Computed values

compound & symmetry & method & remark & result \\
\hline
PbGeTe$_{6}$ & P4/mmm & PBEsol & - & unit cell volume (8 atoms) 242.9 Å³; volume per atom 30.36 Å³ \\
Ta$_{4}$Co$_{3}$Ru$_{5}$Al$_{4}$ & P$\bar{4}$3m & PBEsol & - & cell volume V (16 atoms) 221.6 Å³; volume per atom 13.85 Å³ \\
Ta$_{6}$Mo$_{5}$Ir & Immm & r²SCAN & - & unit-cell volume 396.2 Å³; number of formula units Z 2 \\
CrCl2 & Pnnm & r2SCAN+U & - & unit cell volume (Z = 2) 140.8 Å³ \\
Cu$_{3}$Ag & Pmmn & PET-OMat-S (machine-learned potential) & - & conventional cell volume (Z = 2) 106.7 Å³ \\
ZnF2 & Pbcn & SevenNet-0 (machine-learned potential) & - & unit-cell volume (12 atoms) 144.4 Å³ \\
Ta$_{4}$Ti$_{2}$N$_{3}$ & C2/m & PBEsol & - & unit cell volume (Z = 2) 228.0 Å³; volume per atom 12.67 Å³ \\
Na$_{2}$BeBr$_{4}$ & Pnma & r2SCAN+rVV10 & - & volume of the unit cell (28 atoms) 757.4 Å³ \\
KTlIn$_{6}$Ga$_{4}$O$_{16}$ & P2/m & r²SCAN & - & unit-cell volume 350.0 Å³; number of atoms in the cell 28; volume per atom 12.50 Å³ \\
lanthanum fluoride & P6$_{3}$/mmc & PBEsol & - & unit cell volume (8 atoms) 107.6 Å³; volume per atom 13.45 Å³ \\
RuRhAgAl & F$\bar{4}$3m & MACE-MPA-0 (machine-learned potential) & - & conventional cell volume 238.3 Å³; number of formula units Z 4; volume per atom 14.90 Å³ \\
wurtzite boron phosphide & P6$_{3}$mc & r²SCAN & - & conventional cell volume (Z = 2) 46.77 Å³; volume per atom 11.69 Å³ \\
Rb2CeCl6 & Fm-3m & r2SCAN+rVV10 & - & conventional cell volume 1088 Å³; number of atoms in the cell 36 \\
TaNbMo$_{4}$ & P$\bar{3}$m1 & PBEsol & - & volume of the conventional unit cell 95.83 Å³; number of atoms in the cell 6 \\
ScVGe$_{2}$Si$_{2}$ & Amm2 & MACE-MPA-0 (machine-learned potential) & - & conventional cell volume 187.9 Å³; number of formula units Z 2 \\
NbSi$_{5}$C$_{6}$ & P3m1 & HSE06 & - & unit cell volume 130.9 Å³; number of atoms in the cell 12; volume per atom 10.91 Å³ \\
In$_{3}$AlNAs$_{3}$ & P3m1 & PBEsol & - & cell volume 186.7 Å³; number of formula units Z 1 \\
Ba$_{4}$Au$_{3}$Ge$_{20}$ & Pm$\bar{3}$n & MS2 & - & unit cell volume (54 atoms) 1241 Å³ \\
Pd$_{2}$GeSi & P4mm & MS2 & - & cell volume V 58.60 Å³; number of formula units Z 1; volume per atom 14.65 Å³ \\
Zr$_{2}$VN$_{3}$ & Immm & r2SCAN-L & - & unit cell volume (12 atoms) 135.8 Å³ \\
Ti$_{3}$CrFe$_{4}$S$_{8}$ & P$\bar{3}$m1 & SevenNet-l3i5 (machine-learned potential) & doubtful: it relaxed to a cell whose proportions differ from the given one's by over 8% & cell volume 212.0 Å³; number of formula units Z 1; volume per atom 13.25 Å³ \\
V5Cr4 & I4/mmm & r2SCAN+rVV10 & - & unit cell volume (Z = 2) 219.6 Å³ \\
LaCoHf$_{2}$N$_{4}$ & P$\bar{3}$m1 & r²SCAN & - & cell volume (Z = 1) 112.4 Å³ \\
CoAsO$_{4}$ & P3$_{1}$21 & r2SCAN+U & - & conventional cell volume 258.7 Å³; number of atoms in the cell 18 \\
NaSrInI4 & Imma & r2SCAN+rVV10 & - & unit cell volume (28 atoms) 1158 Å³ \\
Sc2TaNbO8 & C2 & r²SCAN & - & unit cell volume 265.0 Å³; number of formula units Z 2 \\
B$_{6}$N$_{5}$As & P$\bar{6}$m2 & GFN1-xTB (tight binding) & doubtful: it relaxed to a cell whose proportions differ from the given one's by over 8% & unit cell volume (Z = 1) 122.8 Å³ \\
Sr$_{2}$Pt$_{3}$GeSi$_{4}$ & P$\bar{4}$m2 & r²SCAN & - & unit cell volume 186.3 Å³; number of formula units Z 1 \\
HgZn$_{2}$S$_{2}$Se & P3m1 & PBEsol & - & unit cell volume (6 atoms) 133.0 Å³; volume per atom 22.17 Å³ \\
Ga3BN2P2 & P3m1 & r²SCAN & - & unit cell volume 113.5 Å³; number of atoms in the cell 8 \\
Y3GaO & Pm-3m & TM & - & unit cell volume (Z = 1) 101.8 Å³ \\
R-niobium pentoxide & C2/m & HSE06 & - & unit cell volume 194.7 Å³; number of formula units Z 2; volume per atom 13.91 Å³ \\